Computed values

theta-Al2O3, complex of a substitutional Mg impurity at the Al site and a substitutional Si impurity at the Al site (Mg_Al–Si_Al) by DFT-HSE06 -> binding energy (positive if they attract) (Fermi level at the valence band's top) 0.05 eV, binding energy (positive if they attract) (Fermi level at mid-gap) 0.63 eV, binding energy (positive if they attract) (Fermi level at the conduction band's bottom) -0.03 eV, binding energy (positive if they attract) (between neutral defects) 6.31 eV
wurtzite GaN in P63mc, C on N's site next to interstitial H by DFT-HSE06 -> binding energy (positive if they attract) (Fermi level at mid-gap) 1.26 eV, binding energy (positive if they attract) (Fermi level at the conduction band's bottom) 0.52 eV, binding energy (positive if they attract) (between neutral defects) 3.66 eV
HfZrO4 in Pc, #7, complex of a substitutional Mg impurity at the Hf site and a substitutional Sr impurity at the Hf site (Mg_Hf–Sr_Hf), an ordered alloy by PBE0 -> binding energy (positive if they attract) (Mg_Hf(-2) + Sr_Hf(-2) → Mg_Hf–Sr_Hf(-4)) -0.46 eV
orthorhombic Si2N2O in Cmc21, #36, complex of a substitutional Al impurity at the Si site and a missing N atom (Al_Si–v_N) by DFT-r2SCAN (remark: Al_Si–v_N can rearrange into a lower defect; v_N(0) can rearrange into a lower defect; v_N can rearrange into a lower defect) -> binding energy (positive if they attract) (Al_Si(-1) + v_N(0) → Al_Si–v_N(-1)) 0.52 eV
zircon (ZrSiO4), complex of a substitutional F impurity at the O site and a substitutional Y impurity at the Zr site (F_O–Y_Zr) by DFT-HSE06 (remark: the host may rearrange around F_O–Y_Zr(-2); the host may rearrange around F_O(-1)) -> binding energy (positive if they attract) (F_O(-1) + Y_Zr(-1) → F_O–Y_Zr(-2)) -0.13 eV
HfO2 in Pca21, Mg on Hf's site next to Sr on Hf's site by DFT-HSE06 (remark: the host may rearrange around Mg_Hf–Sr_Hf(0); the host may rearrange around Mg_Hf(0)) -> binding energy (positive if they attract) (between neutral defects) 1.86 eV
ZnO, complex of a substitutional Cl impurity at the O site and a substitutional Ga impurity at the Zn site (Cl_O–Ga_Zn) by DFT-HSE06 -> binding energy (positive if they attract) (Cl_O(+1) + Ga_Zn(+1) → Cl_O–Ga_Zn(+2)) -0.89 eV
cuprite (Cu2O), complex of a substitutional Cl impurity at the O site and H at an interstitial site (Cl_O–H_i) by DFT-r2SCAN (remark: the host may rearrange around Cl_O(-1)) -> binding energy (positive if they attract) (Cl_O(-1) + H_i(0) → Cl_O–H_i(-1)) 0.74 eV
4H-SiC, complex of a substitutional Al impurity at the Si site and a substitutional B impurity at the Si site (Al_Si–B_Si) by DFT-r2SCAN -> binding energy (positive if they attract) (Al_Si(-1) + B_Si(-1) → Al_Si–B_Si(-2)) -0.47 eV
GaAs, complex of a substitutional Cu impurity at the Ga site and a substitutional In impurity at the Ga site (Cu_Ga–In_Ga) by DFT-HSE06 -> binding energy (positive if they attract) (Cu_Ga(0) + In_Ga(0) → Cu_Ga–In_Ga(0)) 0.04 eV, binding energy (positive if they attract) (Cu_Ga(-1) + In_Ga(0) → Cu_Ga–In_Ga(-1)) 0.06 eV, binding energy (positive if they attract) (Cu_Ga(-2) + In_Ga(0) → Cu_Ga–In_Ga(-2)) 0.01 eV
BN in F-43m, O on N's site next to Si on B's site by PBE0 -> binding energy (positive if they attract) (O_N(+1) + Si_B(+1) → O_N–Si_B(+2)) -0.93 eV, binding energy (positive if they attract) (O_N(-1) + Si_B(+1) → O_N–Si_B(0)) 2.03 eV
C-type Y2O3, complex of a substitutional F impurity at the O site and a substitutional Ge impurity at the Y site (F_O–Ge_Y) by DFT-r2SCAN (remark: some electrons of F_O–Ge_Y(-4) may be the host's own; the host may rearrange around F_O–Ge_Y(-4); some electrons of Ge_Y(-3) may be the host's own) -> binding energy (positive if they attract) (F_O(-1) + Ge_Y(-3) → F_O–Ge_Y(-4)) 0.91 eV
GaSb, complex of a missing Sb atom and H at an interstitial site (v_Sb–H_i) by DFT-r2SCAN (remark: v_Sb–H_i(-1) can rearrange into a lower defect; v_Sb–H_i can rearrange into a lower defect; v_Sb can rearrange into a lower defect; the host may rearrange around H_i(-1)) -> binding energy (positive if they attract) (v_Sb(0) + H_i(-1) → v_Sb–H_i(-1)) 1.76 eV
Si, complex of a C substitutional and Cl at an interstitial site (C_Si–Cl_i) by DFT-r2SCAN -> binding energy (positive if they attract) (C_Si(0) + Cl_i(+1) → C_Si–Cl_i(+1)) 0.40 eV
alpha-quartz SiO2 in P3221, C on Si's site next to Zr on Si's site by DFT-r2SCAN -> binding energy (positive if they attract) (C_Si(+1) + Zr_Si(0) → C_Si–Zr_Si(+1)) 1.05 eV, binding energy (positive if they attract) (C_Si(0) + Zr_Si(0) → C_Si–Zr_Si(0)) 0.73 eV, binding energy (positive if they attract) (C_Si(0) + Zr_Si(-1) → C_Si–Zr_Si(-1)) 1.84 eV
beta-Ga2O3 in C2/m, Fe on Ga's site next to In on Ga's site by DFT-HSE06 -> binding energy (positive if they attract) (Fermi level at the host's own trapped hole's level) 0.04 eV, binding energy (positive if they attract) (Fermi level at mid-gap) 0.00 eV, binding energy (positive if they attract) (Fermi level at the conduction band's bottom) 0.02 eV, binding energy (positive if they attract) (between neutral defects) 0.00 eV
2H-WS2 in P63/mmc, N on S's site next to a vacancy of W by DFT-HSE06 (remark: N_S–v_W(-3) may not be converged) -> binding energy (positive if they attract) (N_S(-1) + v_W(-2) → N_S–v_W(-3)) -1.01 eV
zinc-blende CdTe in F-43m, Ga on Cd's site next to In on Cd's site by DFT-HSE06 -> binding energy (positive if they attract) (Ga_Cd(+1) + In_Cd(+1) → Ga_Cd–In_Cd(+2)) -0.31 eV, binding energy (positive if they attract) (Ga_Cd(+1) + In_Cd(+1) + 2 e⁻ → Ga_Cd–In_Cd(0)) 0.02 eV